triclinic C$_{20}$H$_{13}$BrO$_{2}$S [P$\bar{1}$, no. 2] / r²SCAN+rVV10 / calculated band-gap energy: 2.7 eV
orthorhombic Hg$_{3}$S$_{2}$Se [Cmc2$_{1}$, no. 36] / PBEsol (remark: without LO-TO splitting) / top zone-centre optical mode: 275 cm⁻¹
hexagonal Ti$_{4}$Cr$_{2}$C$_{5}$As [P6$_{3}$/mmc, no. 194], double counting: fixed, bands: r2scan, kelvin: 600 / r²SCAN+DMFT at 600 K with a fixed double counting, paramagnetic / calculated paramagnetic-phase band gap from dynamical mean-field theory: 0.0 eV / maximum persistent local magnetic moment along one axis in the paramagnetic state (DMFT): 0.83 μB / maximum root-mean-square z component of the instantaneous local moment in DMFT: 2.11 μB
orthorhombic HgH$_{4}$TeO$_{6}$ [Pna2$_{1}$, no. 33] / r²SCAN+rVV10 / band gap pressure coefficient: 14.8 meV/GPa / calculated V(dE_g/dV): -0.70 eV / calculated volume deformation potential of the minimum direct band gap: -0.56 eV / bulk modulus of elasticity: 47.4 GPa
Ni4ZnSb [C2/m] / r2SCAN / L* (CIELAB colour): 76 / a*: 2 / b*: 11 / C* (CIELAB color): 11
tetragonal Re$_{2}$CoAl$_{3}$ [P4/mmm, no. 123] / MACE-MPA-0 (machine-learned potential) / bulk modulus K: 221 GPa
orthorhombic Zn$_{3}$Sn$_{2}$P$_{4}$Te [Cmc2$_{1}$, no. 36] / r²SCAN+rVV10 / ΔH$_{f}$: -0.3 eV per atom
monoclinic C$_{4}$H$_{10}$N$_{4}$S$_{2}$ [P2$_{1}$/c, no. 14] / r²SCAN+rVV10 / n-type DOS effective mass: 4.6 mₑ / 300 K effective density of conduction-band states N$_{C}$: 2.5e+20 cm^-3 / E$_{CB2}$ − E$_{CB1}$: 0.00 eV / effective mass of holes: 17 mₑ / hole density-of-states effective mass: 16 mₑ / valence band effective density of states N$_{v}$ at 300 K: 1.6e+21 cm^-3
tetragonal Cs$_{4}$SnTe$_{4}$ [I$\bar{4}$2m, no. 121], temperature: 300, carriers: electrons, doping: 19 / phonons at Γ and the response to a field (r²SCAN+rVV10) / static permittivity entered in the AMSET transport calculation: 6.9 / effective polar phonon frequency in energy units: 11 meV
potassium sodium uranium bromide KNa2UBr6 [R3, rhombohedral] / HSE06 / highest U on-site moment magnitude within atom-centered spheres: 2.79 μB
monoclinic CsTl$_{2}$IF$_{2}$ [P2$_{1}$/m, no. 11] / HSE06 / calculated band-gap energy: 3.8 eV
tetragonal YZnIn$_{2}$ [P4/mmm, no. 123] / r2SCAN / cell length a: 4.467 Å / lattice parameter c: 4.489 Å
KV(HPO3)2 [Cmc21] / r²SCAN+U shifted to the HSE06 gap / optical absorption edge at 1 μm⁻¹ (direct transitions only): 3.27 eV / calculated absorption threshold measured from the band-gap energy: 0.32 eV / optical absorption edge at 10 μm⁻¹ (direct transitions only): 5.18 eV / optical absorption coefficient for vertical transitions at a wavelength of 589 nm: 0.00 per μm / ideal solar cell efficiency η (thickness L = 0.5 μm, direct absorption): 2.5 %
orthorhombic CdBeS$_{2}$(110) surface [Pmc2$_{1}$, no. 26], CdBeS-terminated, with S beneath / r2SCAN / energy of the lowest unoccupied surface state below the CBM: 0.11 eV / mean of the two principal surface stresses (tension positive): 0.3 N/m
tetragonal Pt$_{4}$NiAg [P4/mmm, no. 123], AFM, alternating (110) planes / r2SCAN / highest spin moment of any atom: 0.995 μB / energy with respect to the ferromagnetically initialized state: 103.9 meV per Ni atom
tetragonal InGa$_{2}$Al$_{2}$N$_{5}$(110) surface [I4mm, no. 107], 6.4 Å thick / HSE12 (remark: doubtful: it includes the strain energy of another functional's geometry) / surface energy per unit area: 0.9 J/m2